Calculated properties

- tetragonal BeZnGe2N4 (space group I-4, no. 82): DFT-r2SCAN r2SCAN high-frequency relative permittivity 5.29
- orthorhombic MgGe2O5 (space group Pbam, no. 55): DFT-r2SCAN r2SCAN high-frequency relative permittivity 3.52
- rhombohedral MoGa2N4 (space group R-3, no. 148): DFT-r2SCAN r2SCAN high-frequency relative permittivity 6.05
- LiScSeS (space group P3m1): DFT-r2SCAN r2SCAN high-frequency relative permittivity 5.80
- orthorhombic Zn2MgSe2S (space group Cmc2_1, no. 36): DFT-r2SCAN r2SCAN high-frequency relative permittivity 5.27
- monoclinic SnCd7Mg16Se8S16 (space group Pm, no. 6): DFT-r2SCAN r2SCAN high-frequency relative permittivity 4.64
- orthorhombic Ta2SrSi4O14 (space group Amm2, no. 38): DFT-r2SCAN r2SCAN high-frequency relative permittivity 2.77
- m-GaTe: DFT-r2SCAN r2SCAN high-frequency relative permittivity 8.66; vs observed: electronic permittivity = 6.2